First-principles data

C₁₂H₁₂Cu₂N₂O₁₀ (P1̄); r2SCAN+rVV10; m_e* (DOS): 25 m_e; 300 K effective density of conduction-band states N_C: 3.1e+21 cm⁻³; separation between the lowest conduction band and the next one of the same spin: 0.43 eV; hole mass: 1.4 m_e; valence-band density-of-states effective mass: 2.3 m_e; effective DOS N_v (T = 300 K): 8.9e+19 cm⁻³
La2MgPdO6 (R-3), at 300 K; r²SCAN; phonon thermal conductivity: 1.7 W/(m K); phonon thermal conductivity of the isotopically pure crystal: 1.7 W/(m K); lattice thermal conductivity of a polycrystal with 100 nm grains: 1.6 W/(m K); thermal diffusivity α (lattice only): 0.63 mm²/s; ρc_v: 2.68 MJ/(m³ K); mode-heat-capacity-weighted average anharmonic linewidth as a percentage of frequency: 4.8